SrAu2S4 in I4_1/a, no. 88 (600 K) was studied in DFT (r2SCAN), where its phonon frequency below which 50% of the heat is carried for a grain size of 100 nm equals 41 cm⁻¹ and its phonon frequency below which 90% of the heat is carried for a grain size of 100 nm equals 92 cm⁻¹.
PdAs2 in C2/c (at 600 K) was studied in DFT (r2SCAN), where its phonon frequency below which 50% of the heat is carried for a grain size of 100 nm equals 70 cm⁻¹ and its phonon frequency below which 90% of the heat is carried for a grain size of 100 nm equals 159 cm⁻¹.
Within DFT (r2SCAN), SrCa2N2 in P-3m1, no. 164 (300 K) is found to have a phonon frequency below which 50% of the heat is carried for a grain size of 100 nm of 122 cm⁻¹ and a phonon frequency below which 90% of the heat is carried for a grain size of 100 nm of 341 cm⁻¹.
Ni2FeRhO6 in R3 (at 600 K) was studied in r²SCAN+U, where its phonon frequency below which 50% of the heat is carried for a grain size of 100 nm equals 106 cm⁻¹ and its phonon frequency below which 90% of the heat is carried for a grain size of 100 nm equals 227 cm⁻¹.